Simulation summary

- LiIrIn2 [Fm-3m]: GGA-PBE unit cell volume 280.2 Å³, number of formula units Z 4, volume per atom 17.51 Å³
- Rb2PtF6 [P-3m1]: GGA-PBEsol volume of the conventional unit cell (9 atoms) 146.3 Å³
- LiScS2 [P3m1]: r²SCAN conventional cell volume 145.9 Å³, number of atoms in the cell 8
- Si4GeC3 [P1]: SevenNet-l3i5 (machine-learned potential) volume of the unit cell 331.4 Å³, number of formula units Z 3
- Sr3MgGeN4 [Pnna]: r²SCAN unit cell volume 589.7 Å³, number of formula units Z 4, volume per atom 16.38 Å³
- InGaAl2N4 [P3m1]: r²SCAN conventional cell volume (8 atoms) 95.05 Å³
- CaSc2ZrO6 [R32]: MACE-MPA-0 (machine-learned potential) unit cell volume (hexagonal axes, 30 atoms) 376.7 Å³, volume per atom 12.56 Å³
- Cs2TeS2 [Cmc21]: r²SCAN+rVV10 volume of the conventional unit cell (20 atoms) 711.4 Å³
- Y3Mn2As2F7 [Imm2]: r²SCAN+U volume of the unit cell 461.2 Å³, number of formula units Z 2
- Cu2Mg10Zn13Te24 [Pm]: r²SCAN unit cell volume (Z = 1) 1460 Å³
- Mn2Ni3Ag [P4/mmm]: MS1 unit cell volume 76.01 Å³, number of formula units Z 1
- YFe4Ge2 [P42/mnm]: r²SCAN unit cell volume (Z = 2) 212.7 Å³
- LaRhGeSi2 [I4mm]: r²SCAN conventional cell volume 186.4 Å³, number of atoms in the cell 10
- Zn4SiGe3O12 [P-1]: rigid-ion Morse (force field) unit cell volume 182.0 Å³, number of formula units Z 1
- fluorite-type NiSi2: TM cell volume (Z = 4) 155.0 Å³
- δ-NbN: GGA-PBE unit cell volume (8 atoms) 86.30 Å³